DFT results

G0W0@r²SCAN, with the vacuum from r²SCAN predicts that the Ir2K3H9 (01-12) surface [R-3c, No. 167] has a surface ionisation energy by G0W0 at the most stable face of 5.54 eV and a surface electron affinity by G0W0 of 0.78 eV.
band alignment in G0W0 (on r²SCAN's bands) predicts that the NaLaC2O6 (010) surface [Pmc21, No. 26] (remark: a learned potential puts a cut that couldn't be used 0.09 J/m² lower) has a surface ionisation energy by G0W0 at the most stable face of 7.96 eV and a surface electron affinity by G0W0 at the most stable face of -0.90 eV.
band alignment in G0W0 (on r²SCAN's bands) predicts that the Ga2BiS4 (100) surface [P4/nnc, No. 126] has a surface ionisation energy by G0W0 at the most stable face of 7.55 eV and a surface electron affinity by G0W0 of 3.89 eV.